Ba₃SeS₂ (#164) / r²SCAN and r²SCAN+rVV10 / clamped-ion dielectric permittivity ε(∞) 4.55 / phonon contribution to the static permittivity 7.86 / refractive index 2.13 / refractive index anisotropy (Δn) 0.002 / reflectivity below the band gap 0.131 / electronic polarizability 26.2 Å³ per formula unit
calcium iron niobium oxide Ca₃FeNb₂O₉ (#164) / MS-B86bl / density of states within about 0.4 eV of the Fermi energy 0.147 states/eV per atom / spin polarisation of the electronic states near the Fermi level -95.92 % / maximum local spin moment 3.811 μB
silver tantalum fluoride AgTaF₆ (#163) / DFT (r2SCAN) / me* 4.50 m_e
Sr3RhBi3 (C2/m) / r²SCAN+rVV10 / zz component of the Rh electric-field-gradient tensor in its principal axis system 3.12 ×10²¹ V/m² / asymmetry parameter of the electric field gradient at Rh 0.74
calcium palladium oxide CaPdO₃ (#182) / DFT (r2SCAN) / O NQCC (absolute value) 8.67 MHz / highest NQR transition frequency for O 2.60 MHz
Y2BeO4 (Pnma), at 300 K / DFT (r2SCAN) / intragrain lattice thermal conductivity along a for a grain size of 100 nm 2.2 W m⁻¹ K⁻¹ / lattice contribution to the thermal conductivity along b within one grain of size 100 nm 4.2 W m⁻¹ K⁻¹ / phonon thermal conductivity in the c direction inside one 100 nm grain 2.6 W m⁻¹ K⁻¹
Ti₆Sb₂N (#164) / DFT (r2SCAN) / cell volume per atom 16.0 A^3/atom
La2NiCoO6 (R-3) / r²SCAN+U / ab-plane hole mass 0.59 m_e / hole mass parallel to the c-axis 0.73 m_e
technetium phosphide TcP₄ (#61) / DFT (r2SCAN) / mean atoms-in-molecules (AIM) charge on Tc 0.46 e / mean atoms-in-molecules (AIM) charge on P -0.12 e
MgSiPAs (#24) / PET-OMAD-S (machine-learned potential) / cell volume per atom 22.0 A^3/atom
HfZrO4 (P4/nbm), electrons / r²SCAN with spin–orbit coupling / S (600 K, doping 1e+18 cm⁻³) -570 uV/K / S (600 K, doping 1e+19 cm⁻³) -372 uV/K / S (600 K, doping 1e+20 cm⁻³) -186 uV/K / S (600 K, doping 1e+21 cm⁻³) -57 uV/K
Ni3SnN (Pm-3m), -1.5% biaxial strain in the (111) plane / hybrid DFT (HSE06) / frequency of the lowest Γ-point optical mode (negative values denote imaginary frequencies) 66.36 cm^-1
vanadium ruthenium antimonide VRuSb (#194), spin-unpolarized / DFT (r2SCAN) / cell volume per atom 15.8 A^3/atom
PtSTe on PdS2 / r²SCAN+rVV10 with HSE06 band edges / conduction band offset of PtSTe with respect to PdS₂ 0.201 eV
Ba₂Zn₃In₄Al intermetallic (#115) / DFT (r2SCAN) / hyperbolic window width 0.00 eV / average interband ε₂ between 800 and 2500 nm 22
ZnTa₄GeC₂ (#187) / DFT (r2SCAN) / imaginary part of the dielectric constant due to interband transitions at 0.5 eV 70 / imaginary part of the dielectric constant due to interband transitions at 0.75 eV 58 / imaginary part of the dielectric constant due to interband transitions at 1 eV 44 / imaginary part of the dielectric constant due to interband transitions at 1.25 eV 33 / imaginary part of the dielectric constant due to interband transitions at 1.5 eV 30 / imaginary part of the dielectric constant due to interband transitions at 2 eV 17
Al₂In₃P₄As (#5) / DFT (r2SCAN) / ΔHf -0.51 eV atom⁻¹
AsSBr (#11) / rVV10 / B0 24 GPa
FrNaSO4 (P21/m) / hybrid DFT (HSE06) / calculated lowest direct bandgap 6.43 eV / calculated energy gap including spin-orbit interaction 6.35 eV / calculated smallest direct gap including spin–orbit coupling (SOC) 6.41 eV
scandium germanide Sc₂Ge (#62) / DFT (r2SCAN) / Sc-3d N(EF) per eV per Sc atom 0.55 / Ge-4s N(EF) per eV per Ge atom 0.004 / Ge-4p N(EF) per eV per Ge atom 0.064
barium calcium bismuth oxide Ba₂CaBiO₆ (#148) / DFT (r2SCAN) / modulus of the O atomic spin moment with SO coupling 0.16 μB / total spin magnetic moment with spin-orbit coupling 1.00 μB per formula unit
MoRbSeO₆ (#149), at the lattice parameters of RbMoTeO₆ / hybrid DFT (HSE06) (remark: doubtful: a missing or small moment may come from starting with too little spin, or none) / density of states within about 0.2 eV of the Fermi energy 0.134 states/eV per atom
YBO3 (Cmcm), at 600 K / DFT (r2SCAN) / median phonon mean free path for heat conduction 24 nm / thermal-conductivity-weighted median phonon group velocity 4.2 km s⁻¹ / median τph (heat carriers) 5.1 ps
Cu₂AgSbSe₄ (#121), Mössbauer hyperfine parameters of 121Sb / DFT (r2SCAN) / Sb isomer shift δ (vs. InSb) -1.37 mm/s / e²qQ for Sb -0.07 mm/s / zz component of the Sb electric-field-gradient tensor in its principal axis system 0.165 ×10²¹ V/m² / asymmetry parameter of the electric field gradient at Sb 0.00